DFT results

According to r2SCAN+D3(BJ), Sn4TeS7 (space group Fmm2) has a calculated bandgap of 0.5 eV.
At the r2SCAN+U level, Cr3W(PO4)6 (space group P1) shows a K/μ of 1.31, a speed of longitudinal sound waves of 5.94 km s⁻¹, a transverse sound velocity of 3.66 km s⁻¹, an average sound speed v_avg of 4.04 km s⁻¹, a Debye temperature θD of 516 K and a κL,min of 1.4 W/(m K).
According to r2SCAN meta-GGA, LaMn₄Ge₆ (space group No. 8) has a net spin moment of 0.6 μB/atom.
According to r2SCAN+rVV10, an YSb(100) (Fm3̄m)/Mo₂N(001) (I4₁/amd) junction has an interfacial work of separation of 2.58 J/m^2, a minimum interfacial distance of 2.37 Å and an interfacial contact potential of 0.319 eV.
At the GGA-PBEsol level, double perovskite NaLa₂TaO₆ (+1.6% biaxial strain in the (100) plane) (remark: doubtful) shows an electron effective mass of 1.42 m_e.
At the r2SCAN meta-GGA level, KLaO₂ (space group No. 166) shows a minimum La–O interatomic distance of 2.46 Å and a minimum K–O interatomic distance of 2.87 Å.
According to r2SCAN meta-GGA, K₂Ni₂PuS₄ (space group No. 12) has a n(K 3p) per atom summed over filled states of 6.0, a K 3p-band center vs. EF (occupied states) of -14.73 eV, a n(Ni 3d) per atom summed over filled states of 8.7, a Ni 3d-band center vs. EF (occupied states) of -2.23 eV, a n(Pu 6d) per atom summed over filled states of 2.4 and a n(Pu 5f) per atom summed over filled states of 5.3.
At the HSE06 hybrid DFT level, Sn substituting for In in NiCu2In (space group P4/mmm) (1 in 8) shows a substitution energy E_sub of -0.2 eV.